Calculated properties

Calculations on Be5Sb2Te4 [C2221, orthorhombic] with r2SCAN+rVV10 yield a unit-cell volume (Z = 4) of 1053 Å³.
Calculations on Ca2Rh5GaGe2 [P4/mbm, tetragonal] with r²SCAN yield a unit-cell volume of 327.2 Å³ and a number of atoms in the cell of 20.